Simulation summary

| formula | theory | valence band step from Zn0.125Mg0.875S0.875Te0.125 to In0.1875Al0.3125Ga0.5P [eV] | calculated band gap of In0.1875Al0.3125Ga0.5P [eV] | calculated band gap of Zn0.125Mg0.875S0.875Te0.125 [eV] |
|---|---|---|---|---|
| In0.1875Al0.3125Ga0.5P/Zn0.125Mg0.875S0.875Te0.125 interface (substrate: MgS(110)) | HSE06 with spin–orbit coupling | 1.024 | 2.079 | 3.304 |